Calculated properties

Ca$_{3}$PBr$_{3}$ in No. 221 / vdW-DF2 / conventional cell volume (Z = 1): 213.7 Å³ / volume per atom: 30.53 Å³
BiMn$_{3}$I$_{3}$ in No. 6 / DFT-LDA (remark: not the ground state) / cell volume (Z = 1): 225.5 Å³